crystal  space group  method  result
Sr6Bi2Ga12O27  R3, no. 146  r2SCAN  stiffness coefficient c11 131 GPa; stiffness coefficient c12 54.0 GPa; stiffness coefficient c13 59.8 GPa; stiffness coefficient c33 132 GPa; stiffness coefficient c44 43.1 GPa; stiffness coefficient c14 4.5 GPa
lanthanum oxide (0001) with a rhodium(111) overlayer  -  r²SCAN+rVV10 with HSE06 band edges  electron injection barrier 2.84 eV